a dielectric-dependent hybrid+SOC gives the interface of LaAlO3 with CaSn0.25Ti0.75O3, pseudomorphic on LaAlO3(001) a band offset VBM(LaAlO3) − VBM(CaSn0.25Ti0.75O3) of 0.042 eV, a theoretical band gap Eg of LaAlO3 of 5.680 eV and a theoretical band gap Eg of CaSn0.25Ti0.75O3 of 4.356 eV.